With HISS, we obtain for MgNb2Pt9 (P4/mmm) a cell volume V (12 atoms) of 183.4 Å³ and a volume per atom of 15.28 Å³. Calculations on TiWPtAl3 (Amm2) with PET-OMat-S (machine-learned potential) yield a cell volume V (Z = 2) of 183.8 Å³. With r2SCAN+rVV10, we obtain for TiRuTeO7 (Pmn2_1) a cell volume V of 502.4 Å³ and a number of atoms in the cell of 40. With PBEsol, we obtain for ZnSiN2 (zinc silicon nitride) (R-3m) a cell volume V (hexagonal axes, 12 atoms) of 102.5 Å³.